Simulation summary

PtSbS [P2_13, no. 198] was studied in DFT (r2SCAN), where its real part ε_1 of the complex permittivity for 633 nm light equals 7.1 and its imaginary part of the dielectric constant at a wavelength of 633 nm equals 8.4.
Within r²SCAN+U, ZnV3O7 [Pnma, no. 62] is found to have a m_e* along b of 4.1 m0, an electron effective mass along the c axis of 4.3 m0 and a m_e* along a of 13 m0.
CrTiSbO6 [P4_2nm, no. 102] was studied in r²SCAN+U, where its net spin moment equals 0.00 μ_B/atom.
Within HSE06 with spin–orbit coupling, CdSnSbP [Cc, no. 9] is found to have a largest principal value of the undoped σ/τ tensor at 300 K of 1.7e-05 ×10¹⁸ per Ω m s, a largest principal value of the undoped σ/τ tensor at 600 K of 0.012 ×10¹⁸ per Ω m s, a largest principal value of the undoped σ/τ tensor at 900 K of 0.14 ×10¹⁸ per Ω m s, an electrical conductivity divided by relaxation time (undoped, second-best conducting axis, 300 K) of 1.1e-05 ×10¹⁸ per Ω m s, an electrical conductivity divided by relaxation time (undoped, second-best conducting axis, 600 K) of 0.0083 ×10¹⁸ per Ω m s and an electrical conductivity divided by relaxation time (undoped, second-best conducting axis, 900 K) of 0.10 ×10¹⁸ per Ω m s.
As measured, Al2S3 (P61) has a formation enthalpy of -172.9 kcal/mol (298 K, combustion microbomb calorimetry). Within DFT (r2SCAN), aluminium sulphide (Al2S3) [R-3c, no. 167] is found to have an E_form of -1.21 eV atom⁻¹.
Within r²SCAN+rVV10, Sr3TeO6 [P21/c] is found to have a Fröhlich α_e of 2.40, a large-polaron binding energy E_p (electrons) of 135.3 meV, an electron large-polaron effective mass of 0.770 m0, a static dielectric constant used in the polaron calculation of 12.2 and a ⟨ħω_LO⟩ of 54 meV.
P on the Zn site in chalcopyrite ZGP [I-42d, no. 122] was studied in DD-RSH-CAM, where its transition level ε(0/−) measured from the VBM equals 1.37 eV and its transition level ε(0/−) measured down from the CBM equals 0.53 eV.
Within r²SCAN+U+rVV10, Cs3CaCr2Br9 [P-3m1, no. 164] is found to have an E_form of -1.69 eV atom⁻¹.
Within DFT (r2SCAN), La2FePtSi4 [Amm2, no. 38] is found to have a DOS(E_F) (with SOC) of 0.61 per eV per atom and a binding energy per atom relative to free atoms (SOC included) of 5.31 eV atom⁻¹.
Within hybrid DFT (HSE06), a pair made of an O self-interstitial and Al incorporated on the Y sublattice in C-type yttrium(III) oxide is found to have a defect magnetic moment μ in the q = +2 state of 0 μB, a defect magnetic moment μ in the q = 0 state of 0 μB and a defect magnetic moment μ in the q = -2 state of 0 μB.
The (210) surface of MgPt [P213] was studied in DFT (r2SCAN), where its work function equals 4.11 eV.
Within DFT (r2SCAN), bismuth scandate (BiScO3) [R3c, no. 161] is found to have a κ_L along the highest-κ direction at 300 K (r2SCAN, BTE) of 3.50 W/(m·K).
Within r²SCAN+U shifted to the HSE06 gap, Li2ZnMnCl6 [R3] is found to have a long-wavelength refractive index of 1.82, an optical dielectric constant of 3.30, a refractive index at 589 nm of 1.85, a Δn (long-wavelength limit) of 0.001, an optical birefringence at 589 nm of 0.002 and an Abbe no. of 39.
Within r²SCAN+rVV10, RbHg5Cl11 [C2/m, no. 12] is found to have an energy above the convex hull of 0.0 meV per atom, a cohesion energy of 2.15 eV atom⁻¹, a ρ of 5.35 g/cm^3 and a formation enthalpy with spin-orbit coupling of -1.032 eV atom⁻¹.
Within DFT (r2SCAN), MgPdAl3 [Pnma, no. 62] is found to have an elastic constant C11 of 186 GPa, an elastic constant C12 of 58.1 GPa, an elastic constant C13 of 53.5 GPa, an elastic constant C22 of 118 GPa, an elastic constant C23 of 65.0 GPa and an elastic constant C33 of 128 GPa.
Experiment gives Na2CoCl4 (Pnma) a refractive index of 1.55 (at 589 nm, least principal value). sodium tetrachlorocobaltate (Na2CoCl4) [Pnma, no. 62] was studied in r²SCAN+U and HSE06, where its optical dielectric constant equals 2.47, its ε_ionic equals 2.08, its index of refraction (n) equals 1.57, its refractive index anisotropy (Δn) equals 0.034, its normal-incidence reflectance below the band gap equals 0.050 and its electronic polarizability α_e equals 13.8 Å³ per formula unit.